BaGaSi (P4/nmm)
functional: PBEsol+D3(BJ)
DOS within ~0.4 eV of EF: 0.494 states/eV per atom

SiTe2 (Ibam)
functional: r2SCAN+rVV10 and r2SCAN
position of the strongest infrared absorption band: 325 cm⁻¹
integrated molar absorption coefficient of the strongest IR band: 700 km/mol
summed IR intensity ΣI_IR: 833 km/mol
max. polar LO freq.: 391 cm⁻¹

AgCsH₃ (I4/mmm)
functional: PET-OMat-S (machine-learned potential)
remark: without LO-TO splitting
highest Γ-point phonon frequency: 1674 cm⁻¹

Ba2Pt4ZnGa3 (P-4m2)
functional: r2SCAN
Ga 4s orbital occupancy per atom: 1.4
gallium 4s band centre (filled states only, Fermi level at zero): -6.55 eV
Ga 4p orbital occupancy per atom: 2.3
gallium 4p band centre (filled states only, Fermi level at zero): -3.30 eV

C9H18N2O4 (P21)
functional: r2SCAN+rVV10 shifted to the HSE06 gap
photon energy at which the direct absorption coefficient reaches 1 μm⁻¹: 6.38 eV
theoretical absorption onset energy minus bandgap: 0.20 eV
photon energy at which the direct absorption coefficient reaches 10 μm⁻¹: 6.48 eV
α_direct at λ = 589 nm: 0.00 per μm
ideal solar cell efficiency for a 0.5 μm thick absorber with direct absorption only: 0.0 %

In₅La₄Ni₂ (P2/m)
functional: r2SCAN
density of states at the Fermi level: 0.72 per eV per atom

C₂TaTi (R3̄m)
functional: r2SCAN
CIELAB lightness L*: 63
color coordinate a*: 2
CIE b*: -8
CIELAB chroma: 8

LaPd₂SbSn (P4/nmm)
functional: r2SCAN
modulus of rigidity: 31.2 GPa
Young's modulus (Y): 84.9 GPa
transverse contraction ratio: 0.36
D_calc: 8.68 g cm⁻³
B: 101 GPa

Al₂Hf₆Pt (P6̄2m)
functional: r2SCAN
remark: has imaginary modes; without LO-TO splitting
highest Γ-point phonon frequency: 318 cm⁻¹

F₅K₂Pd (P4/mmm)
functional: r2SCAN
K 3p orbital occupancy per atom: 6.0
K 3p-band center vs. VBM (occupied states): -12.66 eV
Pd 4d orbital occupancy per atom: 7.9
Pd 4d-band center vs. VBM (occupied states): -3.44 eV
F 2p orbital occupancy per atom: 5.6
F 2p-band center vs. VBM (occupied states): -4.28 eV

Au8In3 (C2/m)
functional: r2SCAN
average interband ε₂ between 800 and 2500 nm: 37

Ag2CdSiSe2S2 (Fmm2)
functional: HSE06 with spin–orbit coupling
Seebeck coefficient Sa of the undoped material at 900 K: -248 μV K⁻¹
undoped b-axis Seebeck coefficient at 900 K: -749 μV K⁻¹
intrinsic Scc(900 K): -880 μV K⁻¹

BCCr₄ (I422), +1.6% biaxial strain in the (001) plane, other dimensions held
functional: r2SCAN
DOS within ~0.2 eV of EF: 0.803 states/eV per atom
mean in-plane stress σ∥ (positive = tensile): 11.69 GPa

Ge₃LaW (P6₃/mmc)
functional: r2SCAN
density of states at the Fermi level: 0.26 per eV per atom

Ca4NpN4 (C2/m)
functional: r2SCAN
hole eff. mass (b direction): 2.0 m₀
mh at 13° to the (100) plane normal: 2.8 m₀
hole eff. mass (13° from c): 14 m₀

F₆RbScTl₂ (P2₁/c)
functional: r2SCAN
energy separation between the two highest valence bands: 0.00 eV

BaCaTe₂ (C2/m)
functional: r2SCAN+rVV10
theoretical bandgap energy: 1.80 eV

BaGdO₂ (C2/m)
functional: PET-OMat-S (machine-learned potential)
volume per atom: 17.9 Å³/atom

O3-CoNaO₂ (R3̄m)
functional: HSE06
theoretical bandgap energy: 4.05 eV

NbSi (Cmcm)
functional: r2SCAN
formation energy: -0.61 eV per atom

CoFeRhSi (F4̄3m), -1% uniaxial strain along [001]
functional: HSE06
remark: without LO-TO splitting
highest Γ-point phonon frequency: 292 cm⁻¹

AsLaOTa (P4/nmm)
functional: r2SCAN
D_calc: 8.76 g cm⁻³

Sb2S3 (P-1)
functional: HSE06
theoretical monolayer bandgap Eg: 3.11 eV

Y6SbTe3Se2 (C2/m)
functional: r2SCAN+rVV10
real dielectric function ε1(633 nm): -0.70
imaginary permittivity ε″ at 633 nm: 4.1

Ga₂GeS₅ (Cmcm)
functional: HSE06
theoretical direct gap Eg,dir: 2.035 eV
median photon energy of the optical transitions: 5.824 eV

Co₇Cu (Fm3̄m)
functional: LDA
formation energy: 0.08 eV per atom

LiMn2SnO6 (P1)
functional: r2SCAN+U
principal EFG component Vzz at the Li site: 0.092 ×10²¹ V/m²
ηQ(Li): 0.90
size of the Li NMR quadrupolar coupling CQ: 0.089 MHz
highest NQR transition frequency for Li: 0.050 MHz
principal EFG component Vzz at the Sn site: 7.95 ×10²¹ V/m²
ηQ(Sn): 0.18

B₂Ba₂CuO₆ (C2/m)
functional: r2SCAN
formation energy: -2.59 eV per atom

Fe4SnP12 (Im-3)
functional: r2SCAN
maximum local spin magnetic moment μ_spin within a sphere: 0.69 μB
total energy of the lowest non-AM ordering minus that of the lowest AM ordering: -29 meV per magnetic atom

CrTaF6 (I4/mmm), (001) surface, ending in F over CrTaF4
functional: r2SCAN
surface energy: 0.11 J/m^2

NaLa(SO4)2 (P-1), neutral O vacancy, site 2i at 0.23 0.98 0.87, O-rich
functional: r2SCAN
formation energy E_f: 2.87 eV

CaThB8 (Cmmm)
functional: r2SCAN
theoretical bandgap energy: 0.00 eV